Simulation summary

crystal	space group	method	volume per atom [Å3/atom]
Ag2YSi2	Fmmm	BEEF-vdW	18.8